DFT results

crystal, space group, case, method, work function [eV]
MgZr2Ti intermetallic, "P4/mmm, no. 123", "(101) surface plane, Ti-terminated, with Zr beneath", r²SCAN, 3.63
cerium platinum boride CePt2B, "P6222, no. 180", "(10-11) surface plane, Ce-terminated, with CePt beneath", r²SCAN, 2.29
manganese rhodium tin germanide Mn2Rh4SnGe, "P4/mmm, no. 123", (111) surface plane, r²SCAN, 4.20
Hf2Ta2CN3, "P-3m1, no. 164", "(11-20) surface plane, 4.6 Å slab", r²SCAN, 4.04
tantalum iron boride Ta2FeB2, "P4/mbm, no. 127", "(110) surface plane, terminated by half a layer of B, with Ta2B2 beneath", r²SCAN, 4.80
Sc4Te4Se, "C2/m, no. 12", (201) surface plane, r2SCAN+rVV10, 4.04
zirconium titanium nitride Zr3Ti2N5, "Immm, no. 71", "(010) surface plane, 8.9 Å slab", HSE12s, 2.07
Zr4NbPd3 intermetallic, "P4/mmm, no. 123", "(110) surface plane, 7.2 Å slab", HSEsol, 4.01
Ti4SbN2S, "P-6m2, no. 187", "(11-20) surface plane, 4.8 Å slab", r2SCAN+D3(BJ), 3.80
gold indium tin antimonide Au4InSnSb2, "I4/mmm, no. 139", "(100) surface plane, 5.6 Å slab", GGA-PBEsol, 4.46
strontium nickel ruthenium oxide SrNiRuO6, "C2, no. 5", "(021) surface plane, O-terminated, with Ni beneath", r2SCAN+U, 5.22
lithium silicide Li7Si2, "P-3m1, no. 164", (10-11) surface plane, r²SCAN, 2.88
zirconium titanium nitride Zr4TiN5, "I4/m, no. 87", "(110) surface plane, 15.1 Å slab", GGA-PBEsol, 2.40
neodymium iron silicide NdFeSi, "P4/nmm, no. 129", "(001) surface plane, Nd-terminated, with Si beneath", r²SCAN, 2.29
Gd5In3O, I4/mcm, "(001) surface, ending in GdIn2 over 2 Gd", r²SCAN, 3.71
Ni3Al7 intermetallic, "Im-3m, no. 229", "(100) surface plane, NiAl4-terminated, with Ni4Al4 beneath", r²SCAN, 4.07
W5Mo4 intermetallic, "I4/mmm, no. 139", (211) surface plane, r²SCAN, 4.32
Ca13Al14 intermetallic, "C2/m, no. 12", "(110) surface plane, Ca-terminated, with Ca and Ca beneath", r²SCAN, 2.47
calcium nickel boride Ca3Ni7B2, "R-3m, no. 166", "(01-12) surface plane, Ca-terminated, with B beneath", r²SCAN, 3.04
ZrNb5C4, C2/m, (100) surface, r²SCAN, 4.18
niobium disulfide, "R3m, no. 160", "2D sheet, layer count 4", r2SCAN+D3(BJ), 5.43
Ir5Rh4 intermetallic, "I4/mmm, no. 139", "(100) surface plane, 4.0 Å slab", HSE, 4.11
samarium rhodium boride SmRh3B, "Pm-3m, no. 221", "(111) surface plane, SmRh3-terminated, with B beneath", r²SCAN, 4.15
copper arsenide Cu2As, "P4/nmm, no. 129", (201) surface plane, r²SCAN, 5.01
La6SiP2Se3, "C2/m, no. 12", "(001) surface plane, La-terminated, with Se, La and Si beneath", r2SCAN+rVV10, 2.76
Nb2CS MAX phase, P63/mmc, "(10-10) surface, ending in S (out of Nb2S) over 2 Nb (out of Nb2S) and 2 C", r²SCAN, 4.08
CuCr2Se4, Fd-3m, "(111) surface, ending in half a plane of Cr over Cu", r²SCAN, 4.83
tantalum mercury carbide Ta3Hg2C2, "R-3m, no. 166", (0001) surface plane, r²SCAN, 4.53
Ca2MgNi2, Immm, "(011) surface, ending in Mg over CaNi", r²SCAN, 3.28
Zr2CuSi4, Cmcm, "(001) surface, ending in Zr2CuSi4 over Zr2CuSi4", r²SCAN, 4.37
CePdAl3, I4mm, "(100) surface, 6.4 Å film", MS-PBEl, 3.87
Zr2PtNi2, P4/mbm, "(100) surface, 10.3 Å film", GGA-PBEsol, 3.75